First-principles data

Within DFT-PBEsol, orthorhombic LaTaO4 (+1.2% biaxial strain in the (001) plane) is found to have a maximum first-shell Ta–neighbour separation r_max of 2.059 Å and a lattice strain perpendicular to the (001) planes of -1.136 %.